When tetragonal Be₂SeS (I-42d) (evaluated at temperature T = 600 K) is calculated with r²SCAN, the lattice thermal conductivity within one 100 nm grain (a) is 11 W/(m K), the lattice thermal conductivity within one 100 nm grain (b) is 11 W/(m K) and the lattice thermal conductivity within one 100 nm grain (c) is 12 W/(m K).
When Ba3GeS5 (Pnma) (at 300 K) is calculated with r2SCAN+rVV10, the lattice thermal conductivity within one 100 nm grain (a) is 0.64 W/(m K), the lattice thermal conductivity within one 100 nm grain (b) is 0.75 W/(m K) and the lattice thermal conductivity within one 100 nm grain (c) is 0.75 W/(m K).
We ran r²SCAN on orthorhombic scandium vanadate (ScVO₄) (Cmcm) (evaluated at temperature T = 600 K) and found that its lattice thermal conductivity within one 100 nm grain (a) is 4.9 W/(m K), its lattice thermal conductivity within one 100 nm grain (b) is 2.9 W/(m K) and its lattice thermal conductivity within one 100 nm grain (c) is 4.4 W/(m K).
When orthorhombic lanthanum chromite (LaCrO₃) (Pnma) (evaluated at temperature T = 300 K) is calculated with r2SCAN+U, the lattice thermal conductivity within one 100 nm grain (a) is 4.2 W/(m K), the lattice thermal conductivity within one 100 nm grain (b) is 3.4 W/(m K) and the lattice thermal conductivity within one 100 nm grain (c) is 4.0 W/(m K).
When monoclinic calcium pyroborate (Ca₂B₂O₅) (P2₁/c) (evaluated at temperature T = 600 K) is calculated with r²SCAN, the lattice thermal conductivity within one 100 nm grain (a) is 2.2 W/(m K), the lattice thermal conductivity within one 100 nm grain (b) is 1.8 W/(m K) and the lattice thermal conductivity within one 100 nm grain (c) is 1.8 W/(m K).
When orthorhombic CeCrS₃ (Pnma) (evaluated at temperature T = 300 K) is calculated with r²SCAN, the lattice thermal conductivity within one 100 nm grain (a) is 1.9 W/(m K), the lattice thermal conductivity within one 100 nm grain (b) is 5.8 W/(m K) and the lattice thermal conductivity within one 100 nm grain (c) is 2.0 W/(m K).
When monoclinic Al₄SiO₈ (C2/m) (evaluated at temperature T = 600 K) is calculated with r²SCAN, the lattice thermal conductivity within one 100 nm grain (a) is 5.7 W/(m K), the lattice thermal conductivity within one 100 nm grain (b) is 15 W/(m K) and the lattice thermal conductivity within one 100 nm grain (c) is 7.2 W/(m K).
When Mg5Te4Se (P3m1) (at 300 K) is calculated with r2SCAN+rVV10, the lattice thermal conductivity within one 100 nm grain (a) is 4.9 W/(m K), the lattice thermal conductivity within one 100 nm grain (b) is 4.9 W/(m K) and the lattice thermal conductivity within one 100 nm grain (c) is 2.0 W/(m K).